Computed values

In2ZnAg3 [C2/c] was studied in DFT (r2SCAN), where its nearest-neighbour Ag–Zn distance equals 2.67 Å and its nearest-neighbour Zn–In distance equals 2.84 Å.

Within DFT (r2SCAN), Al3Ni4Sc2 [Cmce] is found to have a nearest-neighbour Ni–Al distance of 2.37 Å and a nearest-neighbour Sc–Ni distance of 2.65 Å.

ordered NbTe1.5S0.5 [P3m1] was studied in r²SCAN+rVV10, where its nearest-neighbour Nb–S distance equals 2.50 Å and its nearest-neighbour Nb–Te distance equals 2.79 Å.

Within DFT (r2SCAN), Co2MgLa2 [Immm] is found to have a first-neighbor distance r(Co–Co) of 2.24 Å, a nearest-neighbour Mg–Co distance of 2.86 Å and a nearest-neighbour La–Co distance of 3.07 Å.

Within DFT (r2SCAN), TcPu2H6 [Fm-3m] is found to have a nearest-neighbour Tc–H distance of 1.79 Å and a nearest-neighbour Pu–H distance of 2.58 Å.

Within DFT (r2SCAN), ZnCuBa2O2Se2 [P3m1] is found to have a nearest-neighbour Cu–O distance of 1.89 Å, a nearest-neighbour Zn–O distance of 1.89 Å, a nearest-neighbour Cu–Se distance of 2.50 Å, a nearest-neighbour Ba–O distance of 2.53 Å and a nearest-neighbour Zn–Se distance of 2.55 Å.

ordered Rb2AuAs0.5P0.5 [Amm2] was studied in r²SCAN+rVV10, where its nearest-neighbour Au–P distance equals 2.39 Å, its nearest-neighbour Au–As distance equals 2.51 Å, its nearest-neighbour Rb–P distance equals 3.45 Å and its nearest-neighbour Rb–As distance equals 3.46 Å.

Within DFT (r2SCAN), ordered LaPt2Sb0.5As1.5 [P-4m2] is found to have a nearest-neighbour Pt–As distance of 2.46 Å, a nearest-neighbour Pt–Sb distance of 2.62 Å and a nearest-neighbour La–Pt distance of 3.28 Å.

Within DFT (r2SCAN), Eu2SbH [P4/nmm] is found to have a nearest-neighbour Eu–H distance of 2.39 Å and a nearest-neighbour Sb–H distance of 3.25 Å.

Within DFT (r2SCAN), La3Pd2Al4 [C2/m] is found to have a nearest-neighbour Pd–Al distance of 2.51 Å and a nearest-neighbour La–Al distance of 3.22 Å.

Sn6PbCe2La [Cmmm] was studied in DFT (r2SCAN), where its first-neighbor distance r(Sn–Sn) equals 3.03 Å, its nearest-neighbour Ce–Sn distance equals 3.28 Å and its nearest-neighbour La–Pb distance equals 3.28 Å.

WErC2 [Pnma] was studied in DFT (r2SCAN), where its nearest-neighbour W–C distance equals 2.01 Å and its nearest-neighbour Er–C distance equals 2.43 Å.

Within r²SCAN+rVV10, LuLiCs2As2 [Ibam] is found to have a nearest-neighbour Lu–As distance of 2.75 Å, a nearest-neighbour Li–As distance of 2.84 Å and a nearest-neighbour Cs–As distance of 3.60 Å.

Ir3WTi4 [P4/mmm] was studied in DFT (r2SCAN), where its nearest-neighbour Ti–Ir distance equals 2.65 Å and its nearest-neighbour Ti–W distance equals 2.69 Å.

Within DFT (r2SCAN), AlAu3Ca2 [Cm] is found to have a nearest-neighbour Au–Al distance of 2.55 Å and a nearest-neighbour Ca–Au distance of 3.07 Å.

Within r²SCAN+rVV10, CoBaSi [P4/nmm] is found to have a nearest-neighbour Co–Si distance of 2.24 Å and a nearest-neighbour Ba–Si distance of 3.30 Å.

Within DFT (r2SCAN), Cu4YP3 [P4/nmm] is found to have a first-neighbor distance r(P–P) of 2.22 Å, a nearest-neighbour Cu–P distance of 2.35 Å and a nearest-neighbour Y–P distance of 2.97 Å.

K2Be2Si3O9 [P21/c] was studied in DFT (r2SCAN), where its nearest-neighbour Be–O distance equals 1.58 Å, its nearest-neighbour Si–O distance equals 1.59 Å and its nearest-neighbour K–O distance equals 2.70 Å.

Within r²SCAN+rVV10, ZnGdKSe3 [Cmcm] is found to have a nearest-neighbour Zn–Se distance of 2.42 Å, a nearest-neighbour Gd–Se distance of 2.88 Å and a nearest-neighbour K–Se distance of 3.31 Å.

Within r²SCAN+rVV10, Ag2CsBr2Cl [Cmcm] is found to have a nearest-neighbour Ag–Br distance of 2.64 Å, a nearest-neighbour Ag–Cl distance of 2.70 Å and a nearest-neighbour Cs–Br distance of 3.65 Å.

CuPtNi2 [I-4m2] was studied in DFT (r2SCAN), where its nearest-neighbour Ni–Cu distance equals 2.57 Å, its first-neighbor distance r(Ni–Ni) equals 2.57 Å and its nearest-neighbour Ni–Pt distance equals 2.57 Å.

Within r²SCAN+U, Cs4PuF10 [C2/m] is found to have a first-neighbor distance r(F–F) of 2.00 Å, a nearest-neighbour Pu–F distance of 2.17 Å and a nearest-neighbour Cs–F distance of 2.91 Å.

Within DFT (r2SCAN), TaFe4Pd [F-43m] is found to have a first-neighbor distance r(Fe–Fe) of 2.38 Å, a nearest-neighbour Fe–Pd distance of 2.82 Å and a nearest-neighbour Ta–Fe distance of 2.82 Å.

Within DFT (r2SCAN), BaLa2MgCo [P4/mmm] is found to have a nearest-neighbour La–Co distance of 2.70 Å, a nearest-neighbour Mg–Co distance of 2.74 Å and a nearest-neighbour Ba–Mg distance of 3.82 Å.